Computed values

Q: What does SevenNet-l3i5 (machine-learned potential) give for Sc₄GaN₅ (#87)?
A: The unit-cell volume is 225.5 Å³ and the number of formula units Z is 2.